First-principles data

crystal & symmetry & functional & band gap E$_g$ including spin-orbit coupling (r2SCAN) [eV] \\
\hline
BaSnSeS & P63mc & r2SCAN with spin–orbit coupling & 0.82 \\